Computed values

r²SCAN run on Na2CaCd2Te4 [C2/m, no. 12] finished: lowest zone-center optical phonon frequency (negative if imaginary) = -32.23 1/cm, average high-frequency dielectric constant = 5.857, orientationally averaged refractive index in the long-wavelength limit = 2.420
GGA-PBEsol run on AlScN2 [C2/m, no. 12] finished: lowest zone-center optical phonon frequency (negative if imaginary) = 193.9 1/cm
HISS run on CdZnGe [Cmcm, no. 63] (remark: doubtful: the cell's symmetry or starting geometry may have kept it from a lower structure) finished: lowest zone-center optical phonon frequency (negative if imaginary) = -60.89 1/cm
GGA-PBEsol run on BaMnWO6 [P312, no. 149], +2% uniaxial strain along [11-20] finished: lowest zone-center optical phonon frequency (negative if imaginary) = 64.63 1/cm
rigid-ion Morse (force field) run on BaSr2O3 [Immm, no. 71] finished: lowest zone-center optical phonon frequency (negative if imaginary) = 95.48 1/cm
r²SCAN+D3(BJ) run on TiPtS3Se [P3m1, no. 156], -0.8% biaxial strain in the (0001) plane finished: lowest zone-center optical phonon frequency (negative if imaginary) = 33.85 1/cm
GGA-PBEsol run on MgGeN2 [R-3m], +1% uniaxial strain along [11-20] finished: lowest zone-center optical phonon frequency (negative if imaginary) = 204.8 1/cm, 300 K lattice thermal conductivity (LTC) transverse to the c axis = 18.30 W/mK, isotopically pure lattice thermal conductivity κ_pure at 300 K, averaged over x, y and z = 17.70 W/mK
HSE run on Hf2TaMo3 [P4mm] finished: lowest zone-center optical phonon frequency (negative if imaginary) = -38.36 1/cm
r²SCAN run on Sn2Pb3Si3 [Cmm2], -1% biaxial strain in the (001) plane finished: lowest zone-center optical phonon frequency (negative if imaginary) = 12.62 1/cm
PET-OMat-S (machine-learned potential) run on Ta4Cr3 [P6/mmm, no. 191], +1.2% uniaxial strain along [0001] finished: lowest zone-center optical phonon frequency (negative if imaginary) = 93.42 1/cm
EAM (force field) run on TiAgAl6 [P4/mmm, no. 123] finished: lowest zone-center optical phonon frequency (negative if imaginary) = 88.41 1/cm
r²SCAN run on AlBiO3 [C2/m, no. 12], +2% biaxial strain in the (001) plane finished: lowest zone-center optical phonon frequency (negative if imaginary) = 68.48 1/cm
HSE run on B2Al4P5As [P3m1], +1.5% biaxial strain in the (0001) plane, other dimensions held finished: lowest zone-center optical phonon frequency (negative if imaginary) = 63.67 1/cm
MACE-MPA-0 (machine-learned potential) run on Cd2Mg5Te7 [R3m, no. 160] finished: lowest zone-center optical phonon frequency (negative if imaginary) = 16.68 1/cm
r²SCAN run on LuCuSSe [P3m1] finished: lowest zone-center optical phonon frequency (negative if imaginary) = 73.87 1/cm, Tr(κL)/3 at 300 K = 4.290 W/mK, 300 K lattice thermal conductivity (LTC) transverse to the c axis = 4.810 W/mK, κL along the c axis at 300 K = 3.249 W/mK, isotopically pure lattice thermal conductivity κ_pure at 300 K, averaged over x, y and z = 4.306 W/mK
GGA-PBEsol run on Ti4RhPd [P4/mmm, no. 123] finished: lowest zone-center optical phonon frequency (negative if imaginary) = 104.4 1/cm, phonon-induced electrical resistivity parallel to the basal plane at 300 K = 19.43 μΩ-cm, e-ph resistivity at 300 K (I ∥ c) = 35.69 μΩ-cm, EPC constant λ = 0.332, average distance an electron travels between collisions at 300 K = 6.383 nm